Computed values

When the Al-Pb compound Al8Pb in I4/mmm, No. 139 is calculated with LDA, the N(E) within ~0.2 eV of EF is 0.415 states/eV per atom. When S1 Se3 Ta1 W1 in P-3m1, No. 164 (under an applied pressure of 8 GPa) is calculated with r2SCAN+D3(BJ), the bulk elastic modulus is 103 GPa.